compound, space group, system, theory, remark, result, observed
orthorhombic V3CP, "Cmcm, orthorhombic", -, PBEsol+DMFT, -, electronic specific-heat coefficient γ 11.465 mJ/(mol K²), -
trigonal IrPd7Pt4, "P-3m1, trigonal", -, DFT-r2SCAN, -, ΔE_hull 24 meV atom⁻¹; cohesive energy (E_coh) 4.89 eV/atom; Fermi-level density of states 1.54 per eV per atom; unenhanced Sommerfeld coefficient γ 43.6 mJ/(mol K²); ρ_calc 15.9 g/cc; formation energy per atom including spin-orbit coupling -0.012 eV/atom, -
AcPtSn2, Cmcm, -, DFT-r2SCAN, -, ΔE_hull 0.0 meV atom⁻¹; cohesive energy (E_coh) 4.87 eV/atom; Fermi-level density of states 0.38 per eV per atom; unenhanced Sommerfeld coefficient γ 3.60 mJ/(mol K²); ρ_calc 10.31 g/cc; formation energy per atom including spin-orbit coupling -0.926 eV/atom, -
Nd3FeO6, Cmc21, -, "harmonic phonons in HSE06 (as a correction to r2SCAN's, with PBEsol+U's Born charges)", -, "HSE06 vibrational entropy S_vib at 298 K 222 J/(mol K); lattice heat capacity at 298 K from HSE06 harmonic phonons 203 J/(mol K); HSE06 ratio of the top to the bottom of the first phonon gap (1 if gapless) 1.04; highest Γ-point phonon frequency without LO-TO splitting (HSE06) 662 cm⁻¹; frequency of the most unstable phonon mode in HSE06 (negative, or 0 if all modes are stable) 0 cm⁻¹; lowest ω_opt(Γ) from HSE06 (< 0 if imaginary) 73 cm⁻¹", -
tetragonal PtTi15O32, "P-4m2, tetragonal", -, "r2SCAN, harmonic", -, high-to-low edge ratio of the lowest-lying vibrational band gap at the r2SCAN level (1 if no gap opens) 1; r2SCAN-calculated energy of zero-point motion 72.1 meV atom⁻¹; vibrational contribution to the entropy at 298 K using the r²SCAN functional 816 J/(mol K), -
cubic MgZrRhPd, "F-43m, cubic", -, DFT-r2SCAN, -, ΔE_hull 51 meV atom⁻¹; cohesive energy (E_coh) 4.98 eV/atom; Fermi-level density of states 0.55 per eV per atom; unenhanced Sommerfeld coefficient γ 5.16 mJ/(mol K²); ρ_calc 8.06 g/cc, -
chalcopyrite CuAlSe2, -, -, DFT-PBEsol, -, orientation-averaged linear thermal expansion coefficient α_L(300 K) 6.565 ppm/K; mode-averaged Grüneisen parameter at room temperature 0.803; C_p at room temperature 92.20 J/(mol K); entropy S at T = 298.15 K 134.20 J/(mol K), -
rock-salt TiC, Fm-3m, +1.5% uniaxial strain along [001], PBEsol+DMFT, -, electronic specific-heat coefficient γ 0.678 mJ/(mol K²), "unstrained TiC (B1 (NaCl type), Fm-3m): Sommerfeld coefficient = 0.51 mJ/(mol K²)"
Y8Ni2Pd, C2/m, -, DFT-r2SCAN, -, ΔE_hull 62 meV atom⁻¹; cohesive energy (E_coh) 4.47 eV/atom; Fermi-level density of states 1.00 per eV per atom; unenhanced Sommerfeld coefficient γ 25.9 mJ/(mol K²); ρ_calc 5.53 g/cc, -
hexagonal Ti4AlC3, "P63/mmc, hexagonal", -, "r2SCAN, harmonic", -, "vibrational contribution to the entropy at 298 K using the r²SCAN functional 120.8 J/(mol K); highest Γ-point phonon frequency without LO-TO splitting (r2SCAN) 700 cm⁻¹; largest imaginary phonon frequency (r2SCAN, given as negative, 0 if none) 0 cm⁻¹; r2SCAN frequency of the lowest optical mode at Γ (negative values denote imaginary frequencies) 65 cm⁻¹; average phonon frequency ⟨ω⟩ calculated with r2SCAN 403 cm⁻¹; r2SCAN-calculated energy of zero-point motion 75.0 meV atom⁻¹", -
monoclinic Fe3B7O14, "Cc, monoclinic", -, r2SCAN+U, -, C_V at 50 K 22 J/(mol K); C_V at 100 K 86 J/(mol K); C_V at 200 K 216 J/(mol K); C_V at 298 K 317 J/(mol K); C_V at 600 K 482 J/(mol K); C_V at 1000 K 550 J/(mol K), -
orthorhombic Dy3Fe2Si3, "Cmcm, orthorhombic", -, DFT-r2SCAN, -, ΔE_hull 34 meV atom⁻¹; Fermi-level density of states 0.60 per eV per atom; unenhanced Sommerfeld coefficient γ 11.28 mJ/(mol K²); ρ_calc 7.59 g/cc; non-4f contribution to the total magnetic moment 0.00 μB per formula unit, -
tetragonal CrAgAu6, "P4/mmm, tetragonal", -, DFT-r2SCAN, -, ΔE_hull 12 meV atom⁻¹; cohesive energy (E_coh) 3.43 eV/atom; Fermi-level density of states 0.28 per eV per atom; unenhanced Sommerfeld coefficient γ 5.20 mJ/(mol K²); ρ_calc 16.15 g/cc; formation energy per atom including spin-orbit coupling -0.068 eV/atom, -
rhombohedral Ba2Pt3RhO12, "R-3m, rhombohedral", -, DFT-r2SCAN, -, ΔE_hull 65 meV atom⁻¹; cohesive energy (E_coh) 4.55 eV/atom; Fermi-level density of states 0.26 per eV per atom; unenhanced Sommerfeld coefficient γ 11.2 mJ/(mol K²); ρ_calc 7.75 g/cc; formation energy per atom including spin-orbit coupling -1.191 eV/atom, -
"amorphous SiC:H (13 at.% Si, 76 at.% C and 11 at.% H, density 2.265 g/cm³)", -, -, r2SCAN+rVV10, a learned potential made the glass, phonon contribution to the entropy at room temperature 0.860 k_B per atom; zero-point energy 161 meV atom⁻¹, -
BaCuP2, P2/m, -, DFT-r2SCAN, -, ΔE_hull 103 meV atom⁻¹; cohesive energy (E_coh) 3.87 eV/atom; Fermi-level density of states 0.25 per eV per atom; unenhanced Sommerfeld coefficient γ 2.32 mJ/(mol K²); ρ_calc 4.64 g/cc, -
orthorhombic La4SnCSb, "Cmcm, orthorhombic", -, DFT-r2SCAN, -, ΔE_hull 54 meV atom⁻¹; cohesive energy (E_coh) 4.99 eV/atom; Fermi-level density of states 0.52 per eV per atom; unenhanced Sommerfeld coefficient γ 8.61 mJ/(mol K²); ρ_calc 6.12 g/cc; formation energy per atom including spin-orbit coupling -0.827 eV/atom, -
Ag2In4Ni2Bi3Sb, C2, -, PBEsol+DMFT, -, electronic specific-heat coefficient γ 14.17 mJ/(mol K²), -
Rh4GaAs, Pmc21, -, DFT-r2SCAN, -, ΔE_hull 60 meV atom⁻¹; cohesive energy (E_coh) 5.02 eV/atom; Fermi-level density of states 0.80 per eV per atom; unenhanced Sommerfeld coefficient γ 11.34 mJ/(mol K²); ρ_calc 11.02 g/cc, -
tetragonal Ca2Au7Ge, "P-4m2, tetragonal", -, DFT-r2SCAN, -, ΔE_hull 88 meV atom⁻¹; cohesive energy (E_coh) 3.64 eV/atom; Fermi-level density of states 0.31 per eV per atom; unenhanced Sommerfeld coefficient γ 7.3 mJ/(mol K²); ρ_calc 12.07 g/cc; formation energy per atom including spin-orbit coupling -0.439 eV/atom, -
"HfO₂–SiO₂–ZrO₂–MgO glass (47 mol% HfO₂, 31 mol% SiO₂, 13 mol% ZrO₂, 9 mol% MgO)", -, -, r2SCAN+rVV10, a learned potential made the glass, phonon contribution to the entropy at room temperature 2.15 k_B per atom; zero-point energy 79.6 meV atom⁻¹, -
cubic ErZrCo2, "Fm-3m, cubic", -3% biaxial strain in the (110) plane, PBEsol+DMFT, -, electronic specific-heat coefficient γ 13.348 mJ/(mol K²), -
tetragonal La2Pd4AgSb3, "P-4m2, tetragonal", -, DFT-r2SCAN, -, ΔE_hull 13 meV atom⁻¹; cohesive energy (E_coh) 4.37 eV/atom; Fermi-level density of states 0.33 per eV per atom; unenhanced Sommerfeld coefficient γ 7.8 mJ/(mol K²); ρ_calc 8.75 g/cc; formation energy per atom including spin-orbit coupling -0.892 eV/atom, -
orthorhombic ordered GaP0.6As0.4, "Imm2, orthorhombic", -, DFT-r2SCAN, -, frequency of the lowest Γ-point optical mode (negative values denote imaginary frequencies) 70.71 cm⁻¹; orientation-averaged linear thermal expansion coefficient α_L(300 K) 5.162 ppm/K; mode-averaged Grüneisen parameter at room temperature 0.727; C_p at room temperature 44.76 J/(mol K); entropy S at T = 298.15 K 56.68 J/(mol K), -